DFT results

1. ScHS (space group P6_3/mmc): HSEsol volume of the conventional unit cell 72.90 Å³, number of formula units Z 2, volume per atom 12.15 Å³
2. Sn2MgO3 (space group P3m1): PET-OMAD-S (machine-learned potential) cell volume V 229.2 Å³, number of atoms in the cell 12
3. MoWN2 (space group Pmm2): DFT-r2SCAN cell volume V 40.57 Å³, number of formula units Z 1
4. Nb2WCN2 (space group Amm2): AM05 cell volume V 127.3 Å³, number of formula units Z 2, volume per atom 10.61 Å³
5. Sn3Ni2Cu4Sb3 (space group R32): PET-OMat-S (machine-learned potential) volume of the unit cell (hexagonal axes, 36 atoms) 671.6 Å³
6. hexagonal zinc telluride (space group P6_3mc): DFT-PBEsol volume of the conventional unit cell (Z = 2) 111.6 Å³
7. Pb3Cd (space group Pm-3m): DFT-r2SCAN unit cell volume (4 atoms) 116.8 Å³, volume per atom 29.21 Å³
8. PbLaAgTe3 (space group P21/m): r²SCAN+rVV10 unit cell volume (Z = 2) 387.8 Å³
9. CrSO6 (space group P4mm): DFT-PBEsol unit cell volume (8 atoms) 98.69 Å³
10. ordered CaSe0.5Te0.5 (space group P-6m2): DFT-HSE06 unit-cell volume (4 atoms) 144.8 Å³, volume per atom 36.20 Å³
11. Al4Rh3Ru (space group P4/mmm): DFT-r2SCAN unit cell volume (Z = 1) 105.4 Å³, volume per atom 13.17 Å³
12. KGaSnSe4 (space group I222): MS2 volume of the conventional unit cell (Z = 2) 444.9 Å³, volume per atom 31.78 Å³
13. Bi4NiCoO8 (space group P-1): r²SCAN+U unit cell volume 204.4 Å³, number of formula units Z 1, volume per atom 14.60 Å³
14. Th4As3P (space group Im-3m): DFT-PBEsol volume of the unit cell (16 atoms) 367.1 Å³
15. K4Ru2OCl10 (space group I4/mmm): r²SCAN+rVV10 unit-cell volume (34 atoms) 837.4 Å³
16. MnCr2O6 (space group P42/mnm): r²SCAN+U unit cell volume 169.4 Å³, number of atoms in the cell 18